C12H14I2N2 [P21/c] was studied in r²SCAN+rVV10, where its nitrogen electric field gradient (V_zz) equals -1.75 ×10²¹ V/m², its asymmetry parameter of the electric field gradient at N equals 0.10, its magnitude of the N quadrupole coupling constant equals 0.863 MHz, its highest nuclear quadrupole resonance frequency of nitrogen equals 0.670 MHz, its iodine electric field gradient (V_zz) equals -2.99 ×10²¹ V/m² and its asymmetry parameter of the electric field gradient at I equals 0.42.